Simulation summary

Q: What does the RPA on formation and cohesion (on PBEsol's orbitals) give for BiY2As [R-3m]?
A: The cohesive energy in the random-phase approximation is 4.73 eV atom⁻¹.

Q: What does the RPA on formation and cohesion (on PBEsol's orbitals) give for InCd2CuS4 [I-42m]?
A: The cohesive energy in the random-phase approximation is 2.95 eV atom⁻¹ and the E_f (RPA) is -0.68 eV atom⁻¹.